DFT results

Formula; Space group; System; measured; Theory; Remark; Result
xenon; Fm-3m; -; "Xe (fcc, Fm-3m): exciton binding energy 1.02 eV (Wannier series Rydberg, fitted for n >= 2); Xe (solid, Fm-3m): refractive index 1.443 (at 546.1 nm, solid at the triple point)"; HSE06+BSE; -; "ground-state direct-exciton binding energy 1.574 eV; lowest bright exciton energy 5.809 eV; BSE refractive index at 589 nm 1.599"
yttrium oxytelluride; I4/mmm; biaxially strained by -1% in the (110) plane; -; HSE06+BSE; -; "ground-state direct-exciton binding energy 0.366 eV; lowest bright exciton energy 2.639 eV; BSE refractive index at 589 nm 2.951"
C₆H₁₂N₃OP; R3m; -; -; HSE06+BSE; -; "ground-state direct-exciton binding energy 1.473 eV; lowest bright exciton energy 4.865 eV; BSE refractive index at 589 nm 1.753"
LiBa₄Nb₃O₁₂; Im-3m; -; -; G0W0+BSE; -; "ground-state direct-exciton binding energy 0.925 eV; lowest bright exciton energy 3.604 eV; strong optical absorption onset E_onset at 10 μm⁻¹ 3.474 eV; reflectance R at λ = 589 nm 14.56 %; refractive index at 589 nm 2.234"
KCuCl₂; R-3m; biaxially strained by -1% in the (0001) plane; -; HSE06+BSE; -; "ground-state direct-exciton binding energy 2.596 eV; lowest bright exciton energy 3.793 eV"
potassium monouranate; Cmmm; -; -; HSE06+BSE; doubtful; "ground-state direct-exciton binding energy 2.294 eV; lowest bright exciton energy 2.748 eV"
CsKWO₂F₄; Cm; biaxially strained by +3% in the (001) plane; -; HSE06+BSE; -; ground-state direct-exciton binding energy 3.370 eV
Ba₂ZnUO₆; Fm-3m; -; -; HSE06+BSE; doubtful; ground-state direct-exciton binding energy 1.171 eV
BaSrMgMoO₆; F-43m; -; -; HSE06+BSE; -; "ground-state direct-exciton binding energy 1.140 eV; lowest bright exciton energy 3.068 eV"
RbHgBiCl₆; P312; -; -; HSE06+BSE; -; "ground-state direct-exciton binding energy 1.438 eV; lowest bright exciton energy 2.852 eV; BSE refractive index at 589 nm 2.059"
bismuth orthotantalate; Cm; -; -; HSE06+BSE; -; "ground-state direct-exciton binding energy 0.409 eV; BSE refractive index at 589 nm 2.320"
BSiSbN₄; R3; -; -; HSE06+BSE; -; "ground-state direct-exciton binding energy 0.883 eV; lowest bright exciton energy 3.407 eV; BSE refractive index at 589 nm 2.094"